formula, symmetry, functional, remark, result
Ni4SrO8, R-3m, MACE-MPA-0 (machine-learned potential), doubtful: the cell is unstable against strain in DFT, elastic constant C44 36.81 GPa; Poisson's ratio (Hill average) 0.321; longitudinal speed of sound in a polycrystal 6.809 km/s; transverse speed of sound in a polycrystal 3.499 km/s; elastic Debye temperature 498.4 K
AuAgBr2, C2/m, r²SCAN+rVV10, -, formation energy -0.2 eV/atom